Calculated properties

V₆W₅Mn (Immm)
functional: r²SCAN
worst-axis resistivity scaling figure of merit ρ0 × λ: 18.8 ×10⁻¹⁶ Ω m²

ZrNb₃Co₈ (P3m1)
functional: r²SCAN
worst-axis resistivity scaling figure of merit ρ0 × λ: 21.4 ×10⁻¹⁶ Ω m²
transport spin polarisation: 13 %

BaAuVTe₃ (P2₁/m)
functional: r²SCAN+rVV10
worst-axis resistivity scaling figure of merit ρ0 × λ: 424 ×10⁻¹⁶ Ω m²
transport spin polarisation: 11 %

Ca2Pt7GaAs3 (I-4m2)
functional: r²SCAN
worst-axis resistivity scaling figure of merit ρ0 × λ: 141 ×10⁻¹⁶ Ω m²

Pd₃Cu₂Au₇ (Fmmm)
functional: r²SCAN
worst-axis resistivity scaling figure of merit ρ0 × λ: 11.3 ×10⁻¹⁶ Ω m²

La₂Cu₃Sn (Fmmm)
functional: r²SCAN
worst-axis resistivity scaling figure of merit ρ0 × λ: 27.0 ×10⁻¹⁶ Ω m²

MnCu₆Au₂ (C2/m)
functional: r²SCAN
worst-axis resistivity scaling figure of merit ρ0 × λ: 13.6 ×10⁻¹⁶ Ω m²

FeCu₅Ga₂ (P4/mmm)
functional: r²SCAN
worst-axis resistivity scaling figure of merit ρ0 × λ: 13.1 ×10⁻¹⁶ Ω m²
transport spin polarisation: 64 %

LaPdGa6 (P4/mmm)
functional: r²SCAN
worst-axis resistivity scaling figure of merit ρ0 × λ: 30.8 ×10⁻¹⁶ Ω m²

Sc₃Te₂Se₂ (C2/m)
functional: r²SCAN+rVV10
worst-axis resistivity scaling figure of merit ρ0 × λ: 33.3 ×10⁻¹⁶ Ω m²

Sr₂YSnO₆ (P2₁/c)
functional: r²SCAN
worst-axis resistivity scaling figure of merit ρ0 × λ: 122 ×10⁻¹⁶ Ω m²
transport spin polarisation: -100 %

LaMg₃Ag₂ (P6/mmm)
functional: r²SCAN
worst-axis resistivity scaling figure of merit ρ0 × λ: 33.9 ×10⁻¹⁶ Ω m²